Calculated properties

Compound  Symmetry  Theory  Result
monoclinic cobalt(III) phosphate  P21/c, monoclinic  r2SCAN+U shifted to the HSE06 gap  refractive index in the long-wavelength limit 1.81; electronic dielectric constant 3.27; index of refraction at 589 nm 1.90; long-wavelength birefringence 0.110; optical anisotropy Δn (589 nm) 0.136; Abbe number 9.3
tetragonal Cs3PaS8  I-42m, tetragonal  r2SCAN+rVV10 shifted to the HSE06 gap  refractive index in the long-wavelength limit 2.10; electronic dielectric constant 4.40; index of refraction at 589 nm 2.23; long-wavelength birefringence 0.138; optical anisotropy Δn (589 nm) 0.140; Abbe number 8.0
orthorhombic Cs2RbMgI5  Immm, orthorhombic  r2SCAN+rVV10 shifted to the HSE06 gap  refractive index in the long-wavelength limit 1.81; electronic dielectric constant 3.27; index of refraction at 589 nm 1.86; long-wavelength birefringence 0.016; optical anisotropy Δn (589 nm) 0.017; Abbe number 24
cubic K6NiBr8  Fm-3m, cubic  r2SCAN+U+rVV10 shifted to the HSE06 gap  refractive index in the long-wavelength limit 1.63; electronic dielectric constant 2.65; index of refraction at 589 nm 1.66; Abbe number 32; lowest photon energy with direct absorption coefficient α_dir ≥ 1 μm⁻¹ 4.29 eV; theoretical absorption onset relative to the band gap 0.36 eV
monoclinic lanthanum orthotellurate  P21/c, monoclinic  r2SCAN shifted to the HSE06 gap  refractive index in the long-wavelength limit 1.89; electronic dielectric constant 3.59; index of refraction at 589 nm 1.92; long-wavelength birefringence 0.045; optical anisotropy Δn (589 nm) 0.047; Abbe number 45
monoclinic Ba2ZnGeO  P21/m, monoclinic  r2SCAN+rVV10 shifted to the HSE06 gap  refractive index in the long-wavelength limit 3.42; electronic dielectric constant 11.7; index of refraction at 589 nm 3.02; long-wavelength birefringence 1.083; optical anisotropy Δn (589 nm) 0.102; lowest photon energy with direct absorption coefficient α_dir ≥ 1 μm⁻¹ 0.76 eV
monoclinic SrGaF5  C2/c, monoclinic  r2SCAN shifted to the HSE06 gap  refractive index in the long-wavelength limit 1.41; electronic dielectric constant 1.98; index of refraction at 589 nm 1.41; long-wavelength birefringence 0.002; optical anisotropy Δn (589 nm) 0.002; Abbe number 100
orthorhombic LuSeBr  Pmmn, orthorhombic  r2SCAN+rVV10 shifted to the HSE06 gap  refractive index in the long-wavelength limit 2.24; electronic dielectric constant 5.02; index of refraction at 589 nm 2.35; long-wavelength birefringence 0.180; optical anisotropy Δn (589 nm) 0.241; Abbe number 15